Computed values

[DFT-r2SCAN] orthorhombic BeF4H4LiN (space group Pna21) (remark: signs depend on the cell's orientation): EO coefficient r42 = 1.55 pm/V, EO coefficient r23 = 0.73 pm/V, EO coefficient r13 = -0.66 pm/V, EO coefficient r33 = -0.09 pm/V, EO coefficient r51 = -0.08 pm/V
[DFT-HSE06] rhombohedral Hf6N6O6W (space group R-3): computed smallest direct gap = 2.96 eV
[PET-MAD-S 1.6 (machine-learned potential)] trigonal RuTa2 (space group P-3m1): lowest optical phonon frequency at Γ (imaginary shown as negative) = 117.5 cm⁻¹
[HSE06 with spin–orbit coupling] tetragonal Ag4HfTe4 (space group I-42m), conduction electrons: Seebeck coefficient at 900 K and a carrier concentration of 1e+18 cm⁻³ = -716 μV/K, Seebeck coefficient at 900 K and a carrier concentration of 1e+19 cm⁻³ = -518 μV/K, Seebeck coefficient at 900 K and a carrier concentration of 1e+20 cm⁻³ = -321 μV/K, Seebeck coefficient at 900 K and a carrier concentration of 1e+21 cm⁻³ = -135 μV/K
[DFT-r2SCAN] wolframite-type NbO4Sc (space group P2/c): ε_∞ (r2SCAN) = 4.98
[DFT-r2SCAN] HfCoZn11 (space group C2/m): minimum Co–Zn interatomic distance = 2.47 Å, minimum Zn–Zn interatomic distance = 2.48 Å, minimum Hf–Zn interatomic distance = 2.99 Å
[DFT-r2SCAN] orthorhombic Cu2HfSi (space group Cmcm): ρλ along the worst axis = 23.1 ×10⁻¹⁶ Ω m²
[r²SCAN+rVV10] orthorhombic AuKO2Tl2 (space group Pnnm): volume = 22 Å3/atom
[DFT-r2SCAN] rhombohedral In2La2Mg15 (space group R-3m): 400–700 nm absorption cross section per volume of a sphere in water in the small-particle limit = 11 μm²/μm³, 700–1350 nm absorption cross section per volume of a sphere in water in the small-particle limit = 2.6 μm²/μm³
[DFT-r2SCAN] cubic Ir7Sn6Ti4 (space group Im-3m), 119Sn Mössbauer parameters: Sn isomer shift δ (vs. CaSnO3 or SnO2) = 1.39 mm/s, quadrupole splitting ΔE_Q of Sn = 0.19 mm/s, EFG V_zz (Sn) = -2.27 ×10²¹ V/m², Sn-site field-gradient asymmetry parameter = 0.32
[vdW-DF-cx] 312 MAX phase C2GeTi3: isotropic shear modulus = 138 GPa, aggregate Young's modulus = 332 GPa, isotropic Poisson ratio ν = 0.206, elastic tensor component C11 = 374 GPa, elastic tensor component C12 = 97.8 GPa, elastic tensor component C13 = 102 GPa [observed: shear modulus 142 GPa, Young's modulus 340 GPa, Poisson's ratio 0.196 (polycrystal, 298 K, resonant ultrasound spectroscopy)]
[DFT-r2SCAN] tetragonal ordered Sr0.5Ca0.5ZnF4 (space group I-4), evaluated at temperature T = 300 K: size of cubic forces relative to harmonic forces in per cent for classical thermal motion = 25, 4ph percentage of the scattering rate of heat-carrying modes = 20, Wigner coherence term as a percentage of total κ_L = 34
[r²SCAN+U and HSE06] monoclinic BrCr2O4P (space group P21/c): optical dielectric constant = 3.42, ionic contribution to the dielectric constant = 6.54, refractive index (RI) = 1.85, refractive index anisotropy (Δn) = 0.088, reflectance in the transparent region below the gap = 0.089, electronic polarisability = 12.4 Å³ per formula unit
[DFT-r2SCAN] rhombohedral Bi2O6PtSr (space group R3): minimum Pt–O interatomic distance = 1.98 Å, minimum Sr–O interatomic distance = 2.35 Å, minimum Bi–O interatomic distance = 2.36 Å
[DFT-PBEsol] tetragonal Ba2O4Ta (space group I4/mmm), (001) surface, slab thickness = 13.3 Å: workfunction = 2.4 eV
[DFT-r2SCAN] Na3Np3ZrS8 (space group R-3m): magnetization = 0.38 T
[DFT-r2SCAN] hexagonal AlAu2Sc (space group P63/mmc): total magnetic moment per atom = 0.0 μB per atom
[DFT-r2SCAN] Nb13W3 (space group Amm2): ε_1 at 633 nm = -2.5, imaginary part of the relative permittivity at 633 nm = 23
[r²SCAN with spin–orbit coupling] monoclinic Br4Ga2Sr (space group C2/m): SOC-induced valence-band spin splitting = 0.00 meV, spin-splitting parameter α of the valence band = 0.00 eV Å, energy separation of the spin-split conduction bands = 0.00 meV, conduction-band spin-splitting coefficient α = 0.00 eV Å
[DFT-r2SCAN] Fe7Ta6 μ phase, (10-11) surface, Ta-terminated, with 2 Fe beneath: workfunction = 4.1 eV
[DFT-r2SCAN] monoclinic CaRhZn11 (space group C2/m): Rh 4d PDOS per atom integrated over occupied states = 8.9, barycentre of the filled part of the Rh 4d band referenced to the Fermi energy = -2.58 eV, Zn 3d PDOS per atom integrated over occupied states = 10, barycentre of the filled part of the Zn 3d band referenced to the Fermi energy = -7.68 eV
[DFT-r2SCAN] tetragonal HfHg (space group P4/nmm): formation energy = -0.1 eV atom⁻¹
[DFT-r2SCAN] tetragonal FNa5O16Si4Y4 (space group I-4): optical dielectric constant = 2.96, ionic contribution to the dielectric constant = 8.54, refractive index (RI) = 1.72, refractive index anisotropy (Δn) = 0.013, reflectance in the transparent region below the gap = 0.070, electronic polarisability = 34.0 Å³ per formula unit
[DFT-r2SCAN] LaAg3Ga2 (space group C2/m): R(450 nm) = 48 %, R(550 nm) = 59 %, R(633 nm) = 60 %, R(650 nm) = 60 %